ZrTiCo2 [P42/mmc] by r²SCAN → unit-cell volume (16 atoms) 238.8 Å³
cubic Na2S by GGA-PBEsol → unit cell volume 273.7 Å³, number of formula units Z 4
ordered Si0.5Sn0.5 [Fm-3m] by GFN1-xTB (tight binding) → unit-cell volume 157.2 Å³, number of atoms in the cell 8
HfPd8 [I4/mmm] by r²SCAN → volume of the unit cell 275.8 Å³, number of atoms in the cell 18
Mg7ZnO8 [Cmmm] by r²SCAN → unit cell volume 297.6 Å³, number of formula units Z 2
Sn5SSe3Te [I4mm] by PET-OMAD-S (machine-learned potential) → unit cell volume 538.8 Å³, number of atoms in the cell 20
ordered TaW0.5Mo2.5 [I4/mmm] by r2SCAN+SOC → cell volume (16 atoms) 258.7 Å³, volume per atom 16.17 Å³
Ba3SiO [Imma] by GGA-PBEsol → cell volume (Z = 4) 590.3 Å³